DFT results

crystal; space group; method; result
Ti2IrCu; P21/m; DFT-LDA; "volume of the unit cell 112.0 Å³; number of atoms in the cell 8; volume per atom 13.99 Å³"
TiAu2; I4/mmm; HSE06 hybrid DFT; volume of the unit cell (Z = 2) 101.7 Å³
In5PAs4; Cm; r2SCAN meta-GGA; "volume of the unit cell 558.4 Å³; number of atoms in the cell 20"
zincblende AlAs; F-43m; DFT (PBEsol); "volume of the unit cell 183.4 Å³; number of formula units Z 4"
Na5Li(O2)3; R3m; r2SCAN meta-GGA; volume of the unit cell (hexagonal axes, Z = 3) 437.8 Å³
HfTiGeSi3; C2; r²SCAN+D3(BJ)-ATM; "volume of the unit cell 183.5 Å³; number of atoms in the cell 12"
RbTlPuF6; P-31c; r2SCAN meta-GGA; volume of the unit cell (Z = 2) 373.9 Å³
magnesite (MgCO3); -; HSE06 hybrid DFT; "volume of the unit cell (hexagonal axes, Z = 6) 280.2 Å³; volume per atom 9.340 Å³"